monoclinic C5H9N3O (space group P21/c) by r2SCAN+rVV10 -> nearest neighbours (H–O) 0.99 Å, nearest neighbours (H–N) 1.01 Å, nearest neighbours (C–H) 1.08 Å, nearest neighbours (C–N) 1.33 Å
6H-SiC(0001) contacted by YAs by DFT-r2SCAN -> interface energy 2.02 J/m²
monoclinic GdNbO4 (space group P2/c) by DFT-r2SCAN -> elastic constant (C11) 306 GPa, elastic constant (C12) 103 GPa, elastic constant (C13) 127 GPa, elastic constant (C22) 212 GPa, elastic constant (C23) 102 GPa, elastic constant (C33) 287 GPa
tetragonal ScPtCu2 (space group I4/mmm) by DFT-r2SCAN -> states at the Fermi level per eV per atom of its element (Sc 3d) 0.46, states at the Fermi level per eV per atom of its element (Pt 5d) 0.13, states at the Fermi level per eV per atom of its element (Cu 3d) 0.092
orthorhombic Y3Ir3Si2 (space group Pnma) by DFT-r2SCAN -> states at the Fermi level 0.46 per eV per atom
tetragonal Ba2GaBi5 (space group I4mm) by r2SCAN+rVV10 -> elastic constant (C44) 14.8 GPa, elastic constant (C66) 5.1 GPa
orthorhombic FrPd2Sb (space group Pmmn) by r2SCAN+rVV10 -> colour CIELAB (L*) 66, colour CIELAB (a*) 8, colour CIELAB (b*) -3, colour CIELAB (C*) 8
Cu3GaV4O14 (space group P1) by r2SCAN+U -> electrons per atom (filled shells, Cu 3d) 9.3, band centre from the valence band top (filled shells, Cu 3d) -3.77 eV, electrons per atom (filled shells, Ga 4s) 0.4, band centre from the valence band top (filled shells, Ga 4s) -8.09 eV, electrons per atom (filled shells, Ga 4p) 0.7, band centre from the valence band top (filled shells, Ga 4p) -6.07 eV
hexagonal LaPdP (space group P63/mmc) by DFT-r2SCAN -> states at the Fermi level per eV per atom of its element (La 5d) 0.28, states at the Fermi level per eV per atom of its element (La 4f) 0.029, states at the Fermi level per eV per atom of its element (Pd 4d) 0.036, states at the Fermi level per eV per atom of its element (P 3p) 0.071
cubic Ba2IrAuZn6 (space group Fm-3m) by DFT-r2SCAN -> interband ε2 (0.5 eV) 12, interband ε2 (0.75 eV) 10, interband ε2 (1 eV) 19, interband ε2 (1.25 eV) 6.1, interband ε2 (1.5 eV) 5.9, interband ε2 (2 eV) 12
wurtzite GaN (space group P63mc), C on N's site next to Li on Ga's site by DFT-r2SCAN (remark: C_N–Li_Ga can rearrange into a lower defect) -> transition level above valence band (+1/-2) 0.82 eV
triclinic CrTi2V2O8 (space group P1) by r2SCAN+U (remark: without LO-TO splitting) -> highest zone-center phonon frequency 721 cm-1
amorphous (SnO2)0.629(Ga2O3)0.143(SiO2)0.229 by r2SCAN+rVV10 (remark: a learned potential made the glass) -> density 5.50 g/cm³
rock-salt LaS (space group Fm-3m) by revPBE+D3 -> elastic constant C33 226 GPa, elastic constant C44 20.2 GPa, elastic constant C66 20.2 GPa
trigonal ZrTiSnSe6 (space group P3m1) by HSE06+D3(BJ) -> theoretical widest gap near the Fermi level 0.417 eV, theoretical gap between filled and empty levels 0.417 eV
Ag2PuO4 (space group P2/m) by DFT-r2SCAN -> mean electron effective mass 6.90 m_e
triclinic Ca5AlTi3NbSi5O25 (space group P-1) by DFT-r2SCAN -> field gradient Vzz (Al) -2.80 ×10²¹ V/m², field gradient's asymmetry (Al) 0.34, quadrupole coupling size (Al) 9.92 MHz, highest NQR line (Al) 2.91 MHz, field gradient Vzz (Nb) -23.2 ×10²¹ V/m², field gradient's asymmetry (Nb) 0.21
tetragonal NbRuRhSn (space group I-4m2) by DFT-r2SCAN -> elastic constant (C11) 292 GPa, elastic constant (C12) 202 GPa, elastic constant (C13) 170 GPa, elastic constant (C33) 349 GPa, elastic constant (C44) 72.5 GPa, elastic constant (C66) 150 GPa
tetragonal Sn2GeO6(110) surface (space group P42/mnm) by r2SCAN+rVV10 -> surface ionization energy 7.81 eV
Ca3Ta4O12F2 (space group R-3m) by DFT-r2SCAN -> field gradient Vzz (Ca) -4.49 ×10²¹ V/m², field gradient's asymmetry (Ca) 0.29, quadrupole coupling size (Ca) 4.43 MHz, highest NQR line (Ca) 0.941 MHz, field gradient Vzz (F) -1.81 ×10²¹ V/m², field gradient's asymmetry (F) 0.00
GeAs4 (space group R-3m) by r2SCAN+rVV10 -> formation energy 0.14 eV/atom
orthorhombic SiSeS (space group Cmmm), Se-site N by r2SCAN+rVV10 with HSE06 band edges (remark: further charges may be stable) -> emission width at 300 K (electron capture at charge 0) 0.39 eV
ureyite (NaCrSi2O6) by r2SCAN+U -> formation energy -2.83 eV/atom
4H-AlN (space group P63mc), Mg on Al's site, site 2a at 0 0 0 by r2SCAN with HSE06 band edges (remark: further charges may be stable) -> unpaired electrons (charge 0) 1, unpaired electrons (charge -1) 0.00